- NiLaAs in P$\bar{6}$m2: r2SCAN mean atomic volume 20.6 Å3/atom